Simulation summary

Within r2SCAN+U, KV(SO4)2 in C2/m is found to have an average on-site force constant of K of 30 N/m, an average on-site force constant of V of 332 N/m, an average on-site force constant of S of 1217 N/m and an average on-site force constant of O of 369 N/m.

Within DFT (r2SCAN), Zn4Cu2Sr9O14 in C2/m is found to have an average on-site force constant of Sr of 121 N/m, an average on-site force constant of Cu of 212 N/m, an average on-site force constant of Zn of 183 N/m and an average on-site force constant of O of 143 N/m.

Within DFT (r2SCAN), BaLaZnNbO6 in P1 is found to have an average on-site force constant of Ba of 139 N/m, an average on-site force constant of La of 145 N/m, an average on-site force constant of Zn of 118 N/m, an average on-site force constant of Nb of 457 N/m and an average on-site force constant of O of 163 N/m.

NaNbS6 in Cc was studied in DFT (r2SCAN), where its average on-site force constant of Na equals 19 N/m, its average on-site force constant of Nb equals 319 N/m and its average on-site force constant of S equals 160 N/m.

Ba3Tm4O9 in R32 was studied in DFT (r2SCAN), where its average on-site force constant of Ba equals 91 N/m, its average on-site force constant of Tm equals 283 N/m and its average on-site force constant of O equals 145 N/m.

Within DFT (r2SCAN), Pd3CaBa2O6 in Fmmm is found to have an average on-site force constant of Ba of 73 N/m, an average on-site force constant of Ca of 159 N/m, an average on-site force constant of Pd of 360 N/m and an average on-site force constant of O of 164 N/m.

Within DFT (r2SCAN), DyTaO4 in C2/c is found to have an average on-site force constant of Dy of 226 N/m, an average on-site force constant of Ta of 623 N/m and an average on-site force constant of O of 237 N/m.

defect pyrochlore Fe2RbF6 was studied in r2SCAN+U, where its average on-site force constant of Rb equals 24 N/m, its average on-site force constant of Fe equals 266 N/m and its average on-site force constant of F equals 110 N/m.